DFT results

Compound  Symmetry  Method  Remark  Undoped electrical conductivity over relaxation time along the a axis at 600 K [×10¹⁸ per Ω m s]  Undoped electrical conductivity over relaxation time along the a axis at 900 K [×10¹⁸ per Ω m s]  Ratio of c-axis electrical conductivity to relaxation time at 600 K without doping [×10¹⁸ per Ω m s]  Ratio of c-axis electrical conductivity to relaxation time at 900 K without doping [×10¹⁸ per Ω m s]
tetragonal BiMgSrF  No. 129  r²SCAN + SOC  The undoped crystal's own electrons and holes change the coefficient by 10 μV/K or more up to 10¹⁸ per cm³ at 900 K, and the second set's often at heavier doping and lower temperature too. Those values hang on the gap, and on giving electrons and holes the same relaxation time. r2SCAN usually makes a gap too narrow. HSE06 gives these bands a gap of 0.78 eV  0.0047  0.094  0.00071  0.018